trigonal Sr₂In₆Ge [P3̄m1] | MACE-MPA-0 (machine-learned potential) (remark: without LO-TO splitting) | maximum zone-center phonon frequency (no LO-TO splitting) 128 cm-1
orthorhombic ErMoC₂ [Pnma] | r2SCAN (remark: metallic, and in good metals electrons carry most of the heat) | B/G 1.81 | longitudinal speed of sound 6.28 km s⁻¹ | shear-wave speed c_s 3.54 km s⁻¹ | average speed of sound 3.94 km s⁻¹ | T_D 503 K | lower limit of lattice thermal conductivity 1.4 W/(m·K)
monoclinic C₁₀H₆AgNO₂ [C2/c] | r2SCAN+rVV10 | B/G 3.02 | longitudinal speed of sound 3.71 km s⁻¹ | shear-wave speed c_s 1.78 km s⁻¹ | average speed of sound 2.00 km s⁻¹ | T_D 277 K | lower limit of lattice thermal conductivity 0.87 W/(m·K)
In2AlN2P [Pm], As substituting for P (next to 4 In), 1 in 4 | HSE06 | energy of substitution 0.53 eV
Cu2InAlS4 [I-4], Mg on Al's site | r2SCAN with HSE06 band edges | unpaired-spin count for q = 0 1 | unpaired-spin count for q = -1 0.00
monoclinic Ga(NO₂)(NO₃)₄ [C2] | r2SCAN+rVV10 | density ρ 2.49 g/cm3 | ΔE vs. competing phases -10 meV per atom | atomisation energy per atom 3.78 eV per atom
wurtzite AlN [P63mc], B on Al's site next to interstitial H | r2SCAN | transition level (+/−) above E_v 3.33 eV
rhombohedral CeGdN₂ [R3̄m] | r2SCAN | E_form -1.74 eV per atom
Si8Te7Se [R3m] | r2SCAN+rVV10 (remark: without scattering by electrons) | κ_lat along the a axis at 300 K from the phonon Boltzmann equation in r2SCAN 4.50 W/(m·K) | b-axis κ_l at T = 300 K obtained by solving the BTE with the r²SCAN functional 4.50 W/(m·K) | c-axis κ_lat at 300 K from first-principles Boltzmann transport (r²SCAN) 3.29 W/(m·K) | mean κ_lat at 300 K with no phonon–isotope scattering (r2SCAN phonon BTE) 4.15 W/(m·K) | highest principal lattice thermal conductivity (LTC) at 300 K from an r2SCAN phonon BTE calculation 4.50 W/(m·K)
TiTaNb2Co8 [P-4m2], Sc substituting for Nb, 1 in 4 | r2SCAN | DOS near E_F (about ±0.4 eV) 1.044 states/eV per atom | near-E_F spin polarization -3.98 % | highest spin magnetic moment among all atomic sites 1.414 μB
Ca2Zr3O8 [C2/m], Cl on O's site, site 4i at 0.4 0 0.57 | r2SCAN with HSE06 band edges (remark: further charges may be stable) | donor level (+/0) above E_v 4.65 eV | donor level (+/0) below E_c 0.74 eV
orthorhombic MnCoB₃ [Cmcm] | r2SCAN | E_form -0.29 eV per atom
amorphous (SnO₂)₀.₈(SiO₂)₀.₁₂(WO₃)₀.₀₈ | r2SCAN+rVV10 (remark: a learned potential made the glass) | harmonic lattice specific heat C_V at 100 K 0.157 J/g·K | harmonic lattice specific heat C_V at 150 K 0.236 J/g·K | harmonic lattice specific heat C_V at 200 K 0.298 J/g·K | harmonic lattice specific heat C_V at 250 K 0.346 J/g·K | harmonic lattice specific heat C_V at 300 K 0.382 J/g·K | harmonic lattice specific heat C_V at 400 K 0.430 J/g·K
tetragonal YbOs₂Si₂ (103) [I4/mmm], outermost layer Os, subsurface Si | r2SCAN | change in distance of the outermost Os atoms from the slab midplane on relaxation -0.13 angstrom
tetragonal Mg₂SnGeP₄ [I4̄], valence-band holes | r2SCAN with spin–orbit coupling | S at carrier concentration 1e+18 cm⁻³ and T = 300 K 506 μV/K | S at carrier concentration 1e+19 cm⁻³ and T = 300 K 319 μV/K | S at carrier concentration 1e+20 cm⁻³ and T = 300 K 171 μV/K | S at carrier concentration 1e+21 cm⁻³ and T = 300 K 68 μV/K
ScPtP [Pnma] | r2SCAN | root mean square displacement (RMSD) of Sc along the crystallographic a axis at 298 K 0.073 angstrom | rms vibrational amplitude of Sc in the b direction at 298 K 0.075 angstrom | rms displacement of Sc along c at 298 K 0.066 angstrom | root mean square displacement (RMSD) of Pt along the crystallographic a axis at 298 K 0.097 angstrom | rms vibrational amplitude of Pt in the b direction at 298 K 0.084 angstrom | rms displacement of Pt along c at 298 K 0.077 angstrom
hexagonal PaRuP [P6̄m2] | r2SCAN | unscreened Drude plasma energy 2.99 eV | smallest eigenvalue of the unscreened plasma frequency tensor 2.33 eV | lowest plasmon frequency 17.22 eV | solar absorptance of an opaque sample 44 % | visible light transmittance of a 10 nm film 18 % | hyperbolic window width 0.37 eV
orthorhombic Np₃S₅ [Pnma] | r2SCAN | density-of-states mass of conduction electrons 3.7 m_0 | effective density of states at the conduction band edge at 300 K 1.8e+20 per cm³ | energy offset of the next same-spin conduction band 0.00 eV | E_CBM(opposite spin) − E_CBM 0.64 eV | hole effective mass 2.1 m_0 | DOS effective mass m*_DOS (holes) 2.9 m_0
GeNF [Cmc21] | r2SCAN+rVV10 | ferroelectric switching barrier (upper bound) 415 meV per atom | upper limit on the intrinsic ferroelectric switching field E_sw 77.5 MV/cm | nonpolar reference energy per atom above the polar state 415 meV per atom
CaZn2Al2 [P4/nmm] | r2SCAN | imaginary part of the interband dielectric function at 0.5 eV 29 | imaginary part of the interband dielectric function at 0.75 eV 22 | imaginary part of the interband dielectric function at 1 eV 16 | imaginary part of the interband dielectric function at 1.25 eV 13 | imaginary part of the interband dielectric function at 1.5 eV 12 | imaginary part of the interband dielectric function at 2 eV 23
GdRuSb2 [P4/nmm] | r2SCAN | density ρ 8.90 g/cm3 | ΔE vs. competing phases 71 meV per atom | atomisation energy per atom 4.55 eV per atom | Fermi-level density of states 0.35 per eV per atom
Na₂Li₂PbSb₂, (101̄1)-oriented film, about 8 Å thick, orientation given in the ordered crystal's axes, with copper in place of the outermost lithium | HSEsol | calculated lowest direct band-gap energy E_dir 0.854 eV
Nb3WSe6 [R3] | PET-OMAD-S (machine-learned potential) (remark: doubtful: it relaxed to a cell whose proportions differ from the given one's by over 8%) | elastic stiffness coefficient c44 106.2 GPa | VRH Poisson's ratio 0.268 | longitudinal acoustic velocity (polycrystalline average) 4.998 km s⁻¹ | polycrystalline shear wave velocity 2.813 km s⁻¹ | Debye temperature (elastic) 345.4 K
Cs2NaHoCl6 [Fm-3m] | r2SCAN+rVV10 | V/N 29.9 Å3/atom